Ni3Co3S8 in R-3m
functional: r2SCAN
electronic density of states at the Fermi level N(E_F): 0.48 per eV per atom

triclinic yttrium zirconium fluoride (YZr3F15) in P-1, No. 2
functional: r2SCAN
hole effective mass along [010]: 8.1 mₑ

monoclinic cesium titanium bromide (CsTiBr3) in C2/m, No. 12
functional: r2SCAN+U+rVV10
second-order elastic constant C44: 3.2 GPa
second-order elastic constant C55: 3.1 GPa
second-order elastic constant C66: 11.1 GPa
second-order elastic constant C15: -0.2 GPa
second-order elastic constant C25: 0.1 GPa
second-order elastic constant C35: 0.8 GPa

orthorhombic C7H4BrF2NO in P212121, No. 19
functional: r2SCAN+rVV10
E_f: -0.4 eV/atom

orthorhombic tantalum cobalt boride (TaCoB2) in Pnma, No. 62, (001)-oriented surface, B termination above Ta
functional: r2SCAN
B surface-atom displacement along the outward normal, referenced to the slab center: -0.10 angstrom

monoclinic Sr2(SeO4)F2 in C2/c, No. 15, absolute temperature 600 K
functional: r2SCAN
phonon thermal conductivity (κ_ph): 1.2 W m-1 K-1
κ_L (isotopically pure): 1.2 W m-1 K-1
κ_ph with boundary scattering for 100 nm grains: 1.2 W m-1 K-1
phononic thermal diffusivity: 0.46 mm²/s
C_V: 2.66 MJ/(m³ K)
heat-capacity-weighted anharmonic linewidth (% of frequency): 6.6

hexagonal Ca3Mn(SO4)2(OH)6·3H2O in P63/mmc, No. 194
functional: r2SCAN+U
θ_CW: -2.0 K

orthorhombic cesium platinum oxide (CsPtO2) in Cmcm, No. 63
functional: r2SCAN+rVV10
second-order elastic constant C44: 12.0 GPa
second-order elastic constant C55: 5.2 GPa
second-order elastic constant C66: 5.6 GPa

tetragonal lanthanum yttrium arsenide (La4YAs5) in I4/m, No. 87
functional: r2SCAN+rVV10
electronic density of states at the Fermi level N(E_F): 0.034 per eV per atom

orthorhombic acetonitrile in Cmc21, No. 36
functional: r2SCAN+rVV10
√⟨u_a²⟩ of C at 298 K: 0.175 angstrom
√⟨u_b²⟩ of C at 298 K: 0.170 angstrom
rms vibrational amplitude of carbon in the c direction at 298 K: 0.174 angstrom
√⟨u_a²⟩ of H at 298 K: 0.250 angstrom
√⟨u_b²⟩ of H at 298 K: 0.235 angstrom
rms vibrational amplitude of hydrogen in the c direction at 298 K: 0.243 angstrom

K3H(CO3) in R-3c
functional: r2SCAN+rVV10
E_ST(h⁺): 0.36 eV
self-trapped hole level depth: 1.09 eV

YSc2In2N5 in R-3m, -0.75% biaxial strain in the (0001) plane
functional: r2SCAN
lowest optical phonon frequency at Γ (imaginary shown as negative): 82.55 cm^-1
average lattice thermal conductivity at 300 K: 11.01 W m-1 K-1
in-plane (⊥ c) lattice thermal conductivity at 300 K: 12.87 W m-1 K-1
lattice contribution to the c-axis thermal conductivity at 300 K: 7.313 W m-1 K-1
isotropic average of the lattice thermal conductivity tensor at 300 K in the absence of isotopic disorder: 11.03 W m-1 K-1